Q: What does DFT-r2SCAN give for trigonal Cu$_{2}$Al$_{3}$ (P$\bar{3}$m1, no. 164)?
A: The cell volume per atom is 15 A^3/atom.

Task: estimate the Boltzmann equation in the hybrid HSE06 result for CaMnO3 (Pnma) (temperature: 300).
Answer: mean relative phonon linewidth at 300 K (BTE, HSE06) 1.69 % and off-diagonal share of the lattice thermal conductivity at 300 K in an HSE06 BTE calculation 8.45 %